## NaAg<sub>2</sub>BiCl<sub>6</sub> [R3, no. 146]
TM results
mean electron effective mass: 0.96 m_e

## Sr<sub>2</sub>MgTeO<sub>6</sub> (0001) surface [R-3, no. 148]
DFT-r2SCAN results
surface energy: 1.35 J/m2